DFT results

HfFeSb (space group No. 216) by r2SCAN → calculated E_gap 0.00 eV